Simulation summary

Within r2SCAN, Ti<sub>4</sub>WBi<sub>2</sub> [I4/mcm, No. 140] is found to have a plasma frequency of 1.30 eV, a rms Fermi velocity of 2.01 ×10⁵ m/s, a resistivity times mean free path of 64.1 ×10⁻¹⁶ Ω m², a lowest plasma frequency of 1.12 eV, a highest plasma frequency of 1.60 eV and a resistivity times mean free path along best axis of 45.0 ×10⁻¹⁶ Ω m². Within r²SCAN+rVV10, KTlGa<sub>2</sub>Br<sub>8</sub> [R-3, No. 148] is found to have an electron density of states mass of 0.85 m_e, an effective density of conduction states at 300 K of 2e+19 per cm³, a distance to the next conduction band of 0.35 eV, a hole mass of 9.5 m_e, a hole density of states mass of 15 m_e and an effective density of valence states at 300 K of 1.4e+21 per cm³. Within HSE06, Zn4SSeTe2 [Pmm2] is found to have a calculated band gap of 0.00 eV. Within r2SCAN, Pd<sub>2</sub>AgSb [Fm-3m, No. 225] is found to have a reflectance (450 nm) of 44 %, a reflectance (550 nm) of 44 %, a reflectance (633 nm) of 33 % and a reflectance (650 nm) of 38 %. Ba<sub>2</sub>CuWO<sub>6</sub> [C2/m, No. 12] was studied in r2SCAN, where its sizes of spin moments (with spin-orbit coupling, Cu) equals 0.65 μB. CuGaGeS<sub>4</sub> [I-4, No. 82] was studied in r2SCAN, where its formation energy equals -0.58 eV/atom. nickel phosphate (Ni<sub>3</sub>(PO<sub>4</sub>)<sub>2</sub>) [P-1, No. 2] was studied in r²SCAN+U, where its largest spin moment within a sphere equals 1.71 μB. Within r2SCAN, Sc<sub>4</sub>TiN<sub>5</sub> [I4/mmm, No. 139] is found to have a field gradient Vzz (Ti) of -5.07 ×10²¹ V/m², a field gradient's asymmetry (Ti) of 0.00, a quadrupole coupling size (Ti) of 30.3 MHz and a highest NQR line (Ti) of 6.49 MHz.